First-principles data

[r2SCAN meta-GGA] URhIn (P-62m): distance to the convex hull = 20 meV atom⁻¹, E_coh per atom = 4.96 eV/atom, electronic DOS g(E_F) = 0.99 per eV per atom, Sommerfeld constant without mass enhancement = 6.99 mJ/(mol K²), theoretical density = 11.83 g/cm³, DFT+SOC formation energy = -0.548 eV/atom
[PBEsol+DMFT at 600 K with a fixed double counting] ThNi5P2 (Immm): DMFT magnetic-ion character of the band-edge states (lesser of the two edge values, 0 if there is no gap or a broad band defines it) = 0.00 %, electronic heat capacity coefficient by DMFT = 19.36 mJ/(mol K²)
[PET-MAD, harmonic, at constant volume, on a structure that the potential relaxed and DFT didn't] Au2Ir2Te5 (Pm, no. 6): MLIP harmonic C_V(298 K) = 217.8 J/(mol K)
[r2SCAN meta-GGA] Nb2RhGa3 (P63/mmc, no. 194): distance to the convex hull = 0.0 meV atom⁻¹, E_coh per atom = 5.00 eV/atom, electronic DOS g(E_F) = 0.47 per eV per atom, Sommerfeld constant without mass enhancement = 6.66 mJ/(mol K²), theoretical density = 9.05 g/cm³